Computed values

- MoHf₄Ge₃ (210) surface in #140: r²SCAN work function 3.99 eV
- La6SiSe2S3 in C2/m, (11-2) surface, ending in La6SiSe2S3 over La6SiSe2S3: r2SCAN+rVV10 work function 2.45 eV
- IrNb₂Ta (001) surface in #131, Nb₂Ir-terminated, with Ta beneath: r²SCAN work function 4.43 eV
- Zn₃PtBa₂ (010) surface in #69, BaPtZn-terminated, with BaZn₂ beneath: r²SCAN work function 2.76 eV
- NiCo₂Mo₃Si₃ (112̄0) surface in #156, 3.8 Å film: r²SCAN work function 4.35 eV
- double perovskite OsCoSr₂O₆ (100) surface in #87, terminated by half a plane of O, with half a plane of O and Sr₂CoOsO₂ beneath: r²SCAN work function 4.63 eV
- Al₂Fe₃Si₄ (010) surface in #63, no spin: r²SCAN work function 3.90 eV
- CsCl-type MgPd in Pm-3m, (111) surface: r²SCAN work function 4.01 eV
- SrPd5Bi2, (001) film, about 12 Å thick (on the ordered crystal's own axes), with Pb for the outermost Bi: AM05 work function 3.76 eV
- Ti6C in P-31m, (2-1-11) surface: r²SCAN work function 3.98 eV
- Rh₅Sc₃B₂ (110) surface in #127, terminated by 2 Sc, with ScRh₂ beneath: r²SCAN work function 2.95 eV
- rock-salt scandium bismuthide (110) surface in #225, ScBi-terminated, with ScBi beneath: r2SCAN+rVV10 work function 4.14 eV
- Pt₅RbGe₂ (103) surface in #71: r²SCAN work function 3.81 eV
- Mo3Os2C in P4132, (210) surface: r²SCAN work function 4.39 eV
- GaLa₂Te (001) surface in #63, 13.1 Å film: GGA-PBEsol work function 2.84 eV
- Tl₃Ce₅ (101) surface in #140, Ce-terminated, with Tl beneath: r²SCAN work function 3.12 eV